Simulation summary

| Formula | Symmetry | System | Functional | Remark | Result |
|---|---|---|---|---|---|
| HfZr2Sb2 | #127 | - | r²SCAN | - | optical dielectric constant (real part, 633 nm) 1.1; imaginary dielectric function ε2(633 nm) 19 |
| Hf5N2 | #15 | neutral hafnium-site vacancy, 8f position, fractional coordinates 0.1, 0.43, 0.96, hafnium-rich environment | r²SCAN | - | unrelaxed formation energy E_f 4.14 eV |
| Ba2Sr3Ge3Si4 | #189 | - | r²SCAN | - | magnitude of CQ(Sr) 6.92 MHz; highest Sr NQR frequency 1.15 MHz; electric field gradient Vzz at Ge -10.8 ×10²¹ V/m²; asymmetry parameter of the electric field gradient at Ge 0.85; magnitude of CQ(Ge) 51.3 MHz; highest Ge NQR frequency 8.03 MHz |
| CaMnF5 | #14 | - | r²SCAN+U | - | avg. spin mag. moment per Mn (own + induced) 4 μ_B |
| P63/mmc Pm(0001) on P-3m1 SrMg2Sb2(0001) | - | - | r²SCAN+rVV10 | this method failed a lab check: work of separation | interface separation energy 1.49 J/m2 |
| Ti5NbC3 | C2/m | - | r²SCAN | the magnetic order is undecided | maximum local magnetic moment 0.06 μ_B; magnetization 0.04 T; magnitude of the spin polarization at the Fermi level 27 %; FM stabilisation energy against the most favourable competing order 2 meV per magnetic atom |
| SrSc4Ag5 | P4/mmm | - | r²SCAN | - | minimum scandium–silver bond distance d_min 2.89 Å; minimum strontium–silver bond distance d_min 3.37 Å |
| HfCoRuGa | #216 | 99Ru Mössbauer spectrum | r²SCAN | - | Ru IS vs. Ru metal -0.35 mm/s; nuclear quadrupole coupling constant of ruthenium 0.00 mm/s |